First-principles data

| Crystal | Symmetry | System | Theory | Remark | Result |
|---|---|---|---|---|---|
| IrNiSc2 | Fm-3m | - | DFT-r2SCAN | - | mean Bader atomic volume of scandium 10.1 Å^3; mean Bader atomic volume of nickel 17.5 Å^3; mean Bader atomic volume of iridium 27.0 Å^3 |
| Ti4SrBa3O12 | I4mm | - | DFT-r2SCAN | - | magnetization M 0.00 μ_B/atom |
| MnHf4 | I4/m | on the lattice of Ta4Mn | PET-OMat-S (machine-learned potential) | - | frequency of the lowest Γ-point optical mode (negative values denote imaginary frequencies) 40.65 cm^-1 |
| ScNb5C5 | C2/m | - | DFT-r2SCAN | - | plasma frequency 3.17 eV; vF,rms 3.79 ×10⁵ m/s; ρ0λ product 20.2 ×10⁻¹⁶ Ω m²; plasma frequency along the direction where it is lowest 2.99 eV; max. plasma freq. 3.47 eV; figure of merit ρλ along the optimal transport axis 17.0 ×10⁻¹⁶ Ω m² |
| SnNi2Dy2 | P4/mbm | - | DFT-r2SCAN | 4f levels left out | calculated band gap including spin-orbit coupling 0.00 eV |
| wolframite-type ReMnO4 | - | - | r2SCAN+U | - | first-neighbor distance r(Re–O) 1.80 angstrom; first-neighbor distance r(Mn–O) 2.12 angstrom |
| Fe7Co3SbO16 | P63mc | - | r2SCAN+U | - | largest local moment 3.99 μB; magnetization 1.02 T; energy of the lowest non-ferromagnetic order relative to the ferromagnetic state -71 meV per magnetic atom |
| V3As2O9 | P4bm | - | r2SCAN+U+rVV10 | - | specific isochoric heat capacity cv at T = 298 K 0.567 J/(g K) |
| Ga2ZnCuBa | I-4m2 | - | DFT-r2SCAN | - | small-sphere absorption in water over the 400–700 nm range 20 μm²/μm³; small-sphere absorption in water over the 700–1350 nm range 6.2 μm²/μm³ |
| PbLi2RbF5 | P4/mmm | - | DFT-r2SCAN | - | splitting of the top two valence bands 1.28 eV |
| Al5Co6Si | Cmmm | - | DFT-r2SCAN | - | normalized volume derivative of the magnetic moment, (V/M)(dM/dV) 2.21; bulk modulus 192 GPa |
| zinc-blende magnesium telluride | - | antimony incorporated on the tellurium sublattice (Sb_{Te}) | DD-RSH-CAM | - | charge-state transition level (1+/3+) referenced to the VBM 0.35 eV; charge-state transition level (1+/3+) under the CBM 3.68 eV; charge-state transition level (0/1+) referenced to the VBM 1.07 eV; charge-state transition level (0/1+) under the CBM 2.96 eV; charge-state transition level (1−/0) referenced to the VBM 1.39 eV; charge-state transition level (1−/0) under the CBM 2.64 eV |
| RbC8 | Fddd | - | DFT-r2SCAN | - | L* 68; redness (a*) 8; CIELAB b* (+ yellow, − blue) 80; chroma C* 80 |
| VAg2CsO4 | I-42m | - | DFT-r2SCAN | - | number of 2p electrons per oxygen atom in filled states 4.9; DOS-weighted average of E − E_VBM over occupied O 2p states -3.02 eV |
| Au3Sr3Ba | Cmcm | - | DFT-r2SCAN | - | unscreened Drude plasma energy 2.29 eV; smallest eigenvalue of the unscreened plasma frequency tensor 1.96 eV; lowest plasmon energy ħω_pl 3.34 eV; transparency bandwidth above the plasmon resonance 0.00 eV; plasmonic figure of merit −ε′/ε″ at 633 nm 0.90; total solar absorptance of an opaque surface 39 % |
| Al2ZnAg | C2/m | - | DFT-r2SCAN | - | 4d-projected local density of states at the Fermi level per eV per silver atom 0.056; 3d-projected local density of states at the Fermi level per eV per zinc atom 0.011; 3p-projected local density of states at the Fermi level per eV per aluminum atom 0.26 |
| Cd4OS3 | P-43m | - | DFT-HSE06 | - | lattice thermal conductivity along the most conductive direction at room temperature from the Boltzmann transport equation with HSE06 8.14 W/m-K |
| MnZnBaTe3 | Cmcm | - | r2SCAN+rVV10 | - | density-of-states mass of conduction electrons 0.59 m₀; NC (300 K) 1.1e+19 cm⁻³; energy distance to the next-lowest conduction band with the same spin orientation 0.21 eV; hole eff. mass 0.86 m₀; DOS effective mass m*_DOS (holes) 1.7 m₀; Nv at room temperature 5.6e+19 cm⁻³ |
| MoCa3N4 | Pnma | - | DFT-r2SCAN | - | energy above the convex hull 68 meV/atom; cohesive energy (E_coh) 5.02 eV per atom; ρ 3.93 g/cm^3 |
| Mn2CaPN | Cmcm | at 300 K | DFT-r2SCAN | - | frequency below which phonons contribute 50% of κL 87 cm^-1; frequency below which phonons contribute 90% of κL 180 cm^-1 |
| Al7ZnAs8 | F-43m | - | DFT-r2SCAN | - | magnetization M 0.00 μ_B/atom |
| Ga4Y3Ge2 | C2/m | - | DFT-r2SCAN | - | number of 4d electrons per yttrium atom in filled states 2.1; EF-referenced center of mass of the occupied Y 4d partial DOS -2.34 eV; number of 4s electrons per gallium atom in filled states 1.0; EF-referenced center of mass of the occupied Ga 4s partial DOS -7.43 eV; number of 4p electrons per gallium atom in filled states 2.3; EF-referenced center of mass of the occupied Ga 4p partial DOS -3.42 eV |
| YAsS | Pnma | - | DFT-r2SCAN | - | number of 4d electrons per yttrium atom in filled states 1.9; number of 4s electrons per arsenic atom in filled states 1.7; EF-referenced center of mass of the occupied As 4s partial DOS -10.95 eV; number of 4p electrons per arsenic atom in filled states 3.4; number of 3p electrons per sulfur atom in filled states 4.7; EF-referenced center of mass of the occupied S 3p partial DOS -3.34 eV |
| Ga11Ca3 | Immm | - | DFT-r2SCAN | - | product of resistivity and electron mean free path along the least favourable axis 21.2 ×10⁻¹⁶ Ω m² |
| ZnMoN2 | P63/mmc | (11-20) surface, 7.2 Å film | DFT-HSE06 | - | calculated lowest direct bandgap 0.749 eV |
| AuAgS | P21/m | - | r2SCAN+rVV10 | has imaginary modes | largest imaginary phonon frequency -10 cm^-1; phonon cut-off frequency ν_max 337 cm^-1; highest Γ-point LO phonon wavenumber 323 cm^-1 |
| tetragonal Ga2AsP(112) [zincblende (110)] with an orthorhombic Bi2TeO5(100) overlayer, coincidence cell 2 | - | - | r2SCAN+rVV10 | - | work of separation 0.472 J/m2; minimum interfacial distance 1.98 angstrom; interfacial dipole -1.21 eV |
| PdMn2O6 | C2/m | at 600 K | r2SCAN+U+rVV10 | - | phonon thermal conductivity in the a direction inside one 100 nm grain 16 W/m-K; single-grain lattice thermal conductivity κl (b axis, 100 nm grain) 46 W/m-K; κL along c in a single 100 nm grain 13 W/m-K |
| Sn6Fe6Mg | P6/mmm | - | DFT-r2SCAN | - | density of states at the Fermi level 0.22 per eV per atom |
| Zn3AsIBr2 | Pm | - | DFT-HSE06 | - | calculated band-gap energy 2.39 eV |
| ordered In0.5Al0.5Se | Cc | - | PBEsol+D3(BJ) | doubtful | electron band mass 0.28 m₀ |
| chalcopyrite silver aluminum telluride | - | - | r2SCAN+rVV10 | - | percent change in lattice parameter a per 1% change in volume 0.32; Δc/c (%) per 1% ΔV/V 0.37 |